DFT results

GeSSe (I212121, no. 24) / PET-OMAD-S (machine-learned potential) / bulk modulus: 19 GPa
Ga2Te5 (Cc, no. 9) / r²SCAN+rVV10 / bulk modulus: 20 GPa
Cd2Sn2PSb3 (C2, no. 5) / MACE-MPA-0+D3(BJ) (machine-learned potential) / bulk modulus: 43 GPa
La4AuTe3 (Cmmm) / r²SCAN+rVV10 / bulk modulus: 59 GPa
GaAlB2N4 (Cm, no. 8) / PET-MAD-S 1.6 (machine-learned potential) / bulk modulus: 274 GPa
C22H20N2O8 (P-1, no. 2) / r²SCAN+rVV10 / bulk modulus: 18 GPa
Sr8RuIr3 (Pm-3m) / DFT (PBEsol) / bulk modulus: 41 GPa
BaCa3Ir2Ag2N2 (Fmmm, no. 69) / MACE-MPA-0 (machine-learned potential) / bulk modulus: 57 GPa
C10H6N2O2 (P-1, no. 2) / r²SCAN+rVV10 / bulk modulus: 14 GPa
BaCo2Si2 (I4/mmm, no. 139) / SevenNet-l3i5 (machine-learned potential) / bulk modulus: 70 GPa
CrTa2S6 (C2/m, no. 12) / r²SCAN+rVV10 / bulk modulus: 41 GPa
Fe3Pd4 (C2/m) / r2SCAN meta-GGA / bulk modulus: 176 GPa
MgTi2Mo (P4/mmm) / SevenNet-0 (machine-learned potential) (remark: doubtful: it relaxed to a cell whose proportions differ from the given one's by over 8%) / bulk modulus: 91 GPa
tetragonal Mo2NiB2 / r2SCAN meta-GGA / bulk modulus: 312 GPa
VNi9Si2 (P4/mmm, no. 123) / r2SCAN meta-GGA / bulk modulus: 239 GPa
La5Pt2Ge5 (C2/m) / r2SCAN meta-GGA / bulk modulus: 72 GPa